Simulation summary

CsEuAg2Te4 [P4mm] / r2SCAN+rVV10 / unit cell volume (Z = 1) 248.5 Å³
scheelite lanthanum orthoniobate / PBE / volume of the unit cell (Z = 4) 346.9 Å³ / volume per atom 14.45 Å³
ordered Ge0.5Si2.5C [Amm2, #38] / r2SCAN / unit cell volume 241.9 Å³ / number of atoms in the cell 16 / volume per atom 15.12 Å³
Cr2Mn2SiB4 [Immm, #71] / r2SCAN / unit cell volume 155.0 Å³ / number of atoms in the cell 18 / volume per atom 8.610 Å³
ordered Ta0.5Nb0.5C [P4/mmm, #123] / PBEsol / unit cell volume (4 atoms) 43.93 Å³
KFe2As2 [I4/mmm, #139] / PBEsol / cell volume 188.5 Å³ / number of atoms in the cell 10
TaFe4Hg [F-43m, #216] / SOGGA11 / unit cell volume 332.6 Å³ / number of atoms in the cell 24
Zr5C2N3 [P-6m2, #187] / OFR2 / unit cell volume (Z = 1) 127.0 Å³
ZrSe2Br2 [C2/m, #12] / MACE-MPA-0+D3(BJ) (machine-learned potential) / volume of the conventional unit cell 548.3 Å³ / number of formula units Z 4
Mg2ZnTe3 [Cc] / r2SCAN+rVV10 / unit cell volume 757.9 Å³ / number of atoms in the cell 24 / volume per atom 31.58 Å³
MgMnRu2 [P4/mmm, #123] / r2SCAN / unit cell volume 56.44 Å³ / number of atoms in the cell 4
Ta2MoN [P4/nmm, #129] / r2SCAN / unit-cell volume (Z = 12) 659.0 Å³
CsNiO2 [Pna21, #33] / r2SCAN+U / cell volume V 283.2 Å³ / number of atoms in the cell 16
ordered GeAs0.25P0.75 [I4mm, #107] / PBEsol / volume of the unit cell 288.8 Å³ / number of atoms in the cell 16 / volume per atom 18.05 Å³
Ga6N2P2SbAs [P1, #1] / PBEsol / volume of the unit cell 218.7 Å³ / number of atoms in the cell 12
Ba3Pd2Zn7 [I4/mmm, #139] / r2SCAN / unit cell volume (Z = 2) 642.2 Å³